According to DFT-r2SCAN, Ga2 Ge1 Hg1 P4 (#82) has a magnetic moment per formula unit of 0.00 μB.
At the DFT-r2SCAN level, NaPtGe2As (I4mm) shows a magnetic moment per formula unit of 0.00 μB.
According to DFT-r2SCAN, V7W (R-3m) (remark: the magnetic order is undecided) has a magnetic moment per formula unit of 0.00 μB.
According to DFT-PBE, B2 Mg1 Ni1 Ru1 (#22) has a magnetic moment per formula unit of 0.00 μB.
According to DFT-r2SCAN, Hf3O3N2 (Cmc21) has a magnetic moment per formula unit of 0.00 μB.
According to HSE06+D3, chalcopyrite Ga2AsP (#122) has a magnetic moment per formula unit of 0.00 μB.
At the r2SCAN+rVV10 level, Ca3Sn2As2Se2 (R-3m) shows a magnetic moment per formula unit of 0.00 μB.
At the DFT (LDA) level, O4 Ti1 V1 (#109) shows a magnetic moment per formula unit of 1.00 μB.
At the DFT-r2SCAN level, Er3S4 (Cmmm) (remark: 4f moments left out) shows a magnetic moment per formula unit of 0.00 μB.
At the DFT-r2SCAN level, KNbS2 (P63/mmc) shows a magnetic moment per formula unit of 0.00 μB.
At the DFT-r2SCAN level, Ba4 O5 Sr1 (#87) shows a magnetic moment per formula unit of 0.00 μB.
At the r2SCAN+rVV10 level, osmium oxide pentafluoride (#62) shows a magnetic moment per formula unit of 1.00 μB.
At the r2SCAN0 level, VSnO4 (Pnc2) (remark: another spin order may be lower) shows a magnetic moment per formula unit of 1.00 μB.
According to DFT-r2SCAN, Al1 Ho1 Pt1 (#62) (remark: 4f moments left out) has a magnetic moment per formula unit of 0.00 μB.
According to DFT-r2SCAN, Bi1 O5 Sr3 (#6) has a magnetic moment per formula unit of 0.00 μB.
At the r2SCAN+U level, C2 Fe2 Li1 Na5 O14 P2 (#6) shows a magnetic moment per formula unit of 0.00 μB.